When Rb2CuMnBr6 in I4/mmm is calculated with r2SCAN+U+rVV10, the orbital-resolved DOS at E_F for Cu 3d (eV⁻¹ per Cu atom) is 0.18, the orbital-resolved DOS at E_F for Mn 3d (eV⁻¹ per Mn atom) is 0.026 and the orbital-resolved DOS at E_F for Br 4p (eV⁻¹ per Br atom) is 0.042.
When Bi1 O12 Sc6 Y1 in R-3 is calculated with LMBJ, the directional harmonic mean hole mass ⟨1/m_h*⟩⁻¹ is 2.923 m₀.
We ran r2SCAN meta-GGA on Ba1 Sr2 Zn2 in C2/c and found that its size of the Sr NMR quadrupolar coupling C_Q is 20.1 MHz, its highest NQR transition frequency for Sr is 3.21 MHz, its principal component of the electric field gradient at the zinc site is 4.50 ×10²¹ V/m², its η_Q(Zn) is 0.45, its size of the Zn NMR quadrupolar coupling C_Q is 13.3 MHz and its highest NQR transition frequency for Zn is 3.84 MHz.
When cubic InSb(110) grown on monoclinic MgWO4(010) is calculated with r2SCAN+rVV10, the interface separation energy is 0.241 J/m^2, the shortest interatomic distance across the interface is 3.04 Å and the interfacial dipole shift is -0.174 eV.
We ran r2SCAN meta-GGA on Na2Y2O(BO3)2 in P21/c and found that its first-neighbor distance r(B–O) is 1.35 Å, its first-neighbor distance r(Y–O) is 2.24 Å and its first-neighbor distance r(Na–O) is 2.31 Å.
We ran HSE06 hybrid DFT on Cl8 Cs1 Np1 Pb2 in P-1 and found that its theoretical minimum direct band gap is 2.87 eV.
When Ag on Zr's site in monoclinic ZrO2 in P21/c is calculated with HSE06 hybrid DFT, the donor level (+/0) above E_v is 0.65 eV, the donor ionization energy (+/0) is 4.61 eV, the acceptor ionization energy (0/-) is 0.79 eV, the acceptor level (0/-) below E_c is 4.46 eV, the double acceptor level (-/2-) above E_v is 2.03 eV and the double acceptor level (-/2-) below E_c is 3.23 eV.
We ran HSE06 hybrid DFT on a (10-12) slab of As2 Ni1 O6 in P-31m (outermost layer O, subsurface As, from the bulk band edges) and found that its valence band maximum below the vacuum level is 9.10 eV.
When Ag1 Ca2 Sn8 in P4/mmm is calculated with r2SCAN meta-GGA, the imaginary dielectric function ε_2 (interband only) at 3 eV is 7.7 and the imaginary dielectric function ε_2 (interband only) at 5 eV is 4.5.
When Sr2MgAg4Ge3 in P-4m2 is calculated with r2SCAN meta-GGA, the average Bader volume of Sr is 19.6 Å^3, the average Bader volume of Mg is 7.8 Å^3, the average Bader volume of Ag is 25.1 Å^3 and the average Bader volume of Ge is 24.6 Å^3.
When silver metaborate in Cc is calculated with r2SCAN meta-GGA, the electronic dielectric constant is 3.30, the ionic dielectric constant is 2.49, the real part of the refractive index is 1.82, the birefringence Δn is 0.138, the sub-bandgap reflectance is 0.084 and the electronic polarizability volume is 5.91 Å³ per formula unit.
We ran r2SCAN+rVV10 on AgCmTe2 in P-421m and found that its Cm-site μ_spin magnitude (incl. SO coupling) is 6.63 μ_B.
We ran r2SCAN meta-GGA on Ag2 Hg1 S4 Si1 in I-42m and found that its upper limit of the phonon spectrum is 523 1/cm, its highest zone-center longitudinal optical phonon frequency is 523 1/cm, its average phonon frequency is 198 1/cm, its Debye temperature from the mean phonon frequency is 379 K, its max. phononic bandgap width is 91 1/cm and its ZPVE is 36.7 meV per atom.
When Al2 Mg1 Pd1 Pt2 Zr3 in Amm2 is calculated with r2SCAN meta-GGA, the first-neighbor distance r(Pd–Al) is 2.54 Å, the first-neighbor distance r(Mg–Pd) is 2.63 Å, the first-neighbor distance r(Pt–Al) is 2.71 Å, the first-neighbor distance r(Zr–Pt) is 2.80 Å and the first-neighbor distance r(Zr–Pd) is 2.84 Å.
We ran optB86b-vdW on SrRhBi in P21/m (remark: doubtful: it includes the strain energy of another functional's geometry) and found that its formation enthalpy is -0.49 eV per atom.
We ran r2SCAN meta-GGA on Mg4Pd5Pt4 in I4/m and found that its number of 4d electrons per palladium atom in filled states is 9.5, its normalized first moment of the occupied Pd 4d projected density of states about E_F is -2.67 eV, its number of 5d electrons per platinum atom in filled states is 9.2 and its normalized first moment of the occupied Pt 5d projected density of states about E_F is -2.84 eV.
We ran r2SCAN meta-GGA on CaIr2Al5 in Immm and found that its Fermi-level density of states g(E_F) in the presence of SOC is 0.41 per eV per atom and its E_coh with spin-orbit coupling is 4.83 eV per atom.
When Al2 Ir2 Mn1 Ni1 V2 in P-4m2 is calculated with r2SCAN meta-GGA, the formation enthalpy is -0.59 eV per atom.
When HfGe7N8O4 in Imm2 is calculated with DFT (PBEsol), the volume is 13.7 Å^3/atom.
When CrLi8 in I4/mmm (on the lattice of CrAu8) is calculated with PBEsol+DMFT, the largest long-lived d-shell local moment in the paramagnetic state is 4.710 μ_B and the maximum instantaneous local moment of a d shell is 4.742 μ_B.
We ran r2SCAN meta-GGA on Ca1 Mg2 Mo1 N4 in Pmn21 (remark: signs depend on the cell's orientation) and found that its piezoelectric charge constant (d15) is 1.2 pC/N, its piezoelectric charge constant (d24) is 8.2 pC/N, its piezoelectric charge constant (d31) is 9.2 pC/N, its piezoelectric charge constant (d32) is 2.5 pC/N and its piezoelectric charge constant (d33) is -15.7 pC/N.
When MgPdZn6 in C2/m is calculated with r2SCAN meta-GGA, the imaginary dielectric function ε_2 (interband only) at 0.5 eV is 64, the imaginary dielectric function ε_2 (interband only) at 0.75 eV is 52, the imaginary dielectric function ε_2 (interband only) at 1 eV is 50, the imaginary dielectric function ε_2 (interband only) at 1.25 eV is 33, the imaginary dielectric function ε_2 (interband only) at 1.5 eV is 27 and the imaginary dielectric function ε_2 (interband only) at 2 eV is 28.
We ran DFT (PBEsol) on SrAgO2 in C2/m (+1.2% uniaxial strain along [001]) and found that its lowest zone-center optical phonon frequency (negative if imaginary) is 65.76 1/cm.
When CsSbSe2 in P21/c is calculated with r2SCAN+rVV10, the second-order elastic constant C46 is 0.3 GPa.